Simulation summary

Li-Sr-In compound LiSrIn₄ [#63]; r²SCAN+rVV10; unit cell volume (24 atoms) 600.0 Å³
Pt-In-Sn compound Pt₄InSn [#26]; DFT-r2SCAN; unit cell volume 203.0 Å³; number of atoms in the cell 12
Mn-Al compound Mn₃Al [#139]; DFT-r2SCAN; unit cell volume 107.2 Å³; number of atoms in the cell 8; volume per atom 13.40 Å³
Hg₂GePbP₄ [#82]; DFT-r2SCAN; unit cell volume 394.5 Å³; number of formula units Z 2
B1 lead telluride; PW91; unit cell volume (Z = 4) 280.6 Å³
K2YCuI6 [Fm-3m]; DFT-PBE; unit cell volume (Z = 4) 1644 Å³
Hg₃Bi₂S₂Cl₈ [#12]; SCAN; unit cell volume (Z = 2) 810.0 Å³; volume per atom 27.00 Å³
Sc6ZnIn5 [Cmmm]; DFT-r2SCAN; unit cell volume (24 atoms) 519.8 Å³
Cu₃In₂RhO₆ (copper indium rhodium oxide) [#12]; PET-OMAD-S (machine-learned potential); unit cell volume (24 atoms) 310.4 Å³
Na2LiAlI4 [I4/mmm]; HISS+SOC; unit cell volume 531.1 Å³; number of atoms in the cell 16
TlNa₂AgO₂ (thallium sodium silver oxide) [#107]; r²SCAN+D4; unit cell volume 206.5 Å³; number of formula units Z 2
Ca2BiAlO6 [P21/c]; DFT-r2SCAN; unit cell volume 234.4 Å³; number of formula units Z 2